DFT results

Ca1 Ru2 Si4 Y1 in No. 6 / r2SCAN meta-GGA / energy above the hull (EAH) 16 meV/atom / cohesive energy per atom 5.48 eV atom⁻¹ / total density of states (TDOS) at EF 0.33 per eV per atom / bare electronic specific heat coefficient γ 6.16 mJ/(mol K²) / calculated density 5.16 g cm⁻³
Al1 Cu1 Ti2 in No. 123 / r2SCAN meta-GGA / energy above the hull (EAH) 50 meV/atom / cohesive energy per atom 4.49 eV atom⁻¹ / total density of states (TDOS) at EF 0.55 per eV per atom / bare electronic specific heat coefficient γ 5.16 mJ/(mol K²) / calculated density 5.11 g cm⁻³
B1 Sc5 Se4 in No. 87 / r2SCAN meta-GGA / energy above the hull (EAH) 26 meV/atom / cohesive energy per atom 5.27 eV atom⁻¹ / total density of states (TDOS) at EF 0.38 per eV per atom / bare electronic specific heat coefficient γ 8.9 mJ/(mol K²) / calculated density 4.70 g cm⁻³
Ni4 Pt3 Zn1 in No. 5 / r2SCAN meta-GGA / energy above the hull (EAH) 90 meV/atom / cohesive energy per atom 4.79 eV atom⁻¹ / total density of states (TDOS) at EF 0.99 per eV per atom / bare electronic specific heat coefficient γ 18.64 mJ/(mol K²) / calculated density 14.31 g cm⁻³ / spin-orbit-corrected formation energy per atom -0.139 eV atom⁻¹